First-principles data

formula & space group & theory & remark & result \\
\hline
MnGeSeTe & R3m & PBEsol & not the ground state & magnetic moment 4.81 μB/formula unit \\
NiGeTeO6 & R3 & r2SCAN & - & magnetic moment 2.00 μB per formula unit \\
In4SnBi4 & I4/m & r²SCAN+rVV10 & - & magnetic moment 0.00 μB per formula unit \\
MnFe$_3$Co$_2$Ni$_4$ & Pmm2 & r2SCAN & another spin order may be lower & total magnetic moment 18.94 μB per formula unit \\
Be$_3$AlPON$_4$ & P2$_1$ & r²SCAN+rVV10 & - & net moment 0.00 μB/formula unit \\
KLiMn$_3$O$_7$ & Fmmm & PBE+U & another spin order may be lower & net moment 9.0 μB/formula unit \\
Ca6ZnCoTi2O12 & R32 & PBEsol & another spin order may be lower & net moment 3.00 μB/formula unit \\
V$_2$SSe$_3$ & P3m1 & LDA & - & total spin moment 0.43 μB per formula unit \\
N-apatite Dy$_5$Si$_3$O$_{12}$N & - & PBEsol & 4f moments left out & total spin moment per formula unit 0.00 μB \\
LaTiAl2O6 & I-42m & LDA & another spin order may be lower & net magnetic moment 1.0 μB/formula unit \\
smithsonite (ZnCO$_3$) & R-3c & r2SCAN & - & magnetic moment 0.00 μB per formula unit \\
Zr$_2$Ga & I4/mcm & r²SCANh & - & magnetic moment 0.00 μB per formula unit \\